Simulation summary

Compound; Space group; Case; Method; WGP ER (λ = 365 nm) [dB]; Wire-grid transmission for the passed polarisation at 365 nm [%]
Li6Cd5SnSb4; I-4, #82; gap: HSE06, wavelength: 365, period: 100, width: 30, height: 150; Meep, on r2SCAN with the gap of HSE06; 58.1; 59
FePt5Ga2; Cmmm; -; Meep, on r2SCAN; 31.1; 68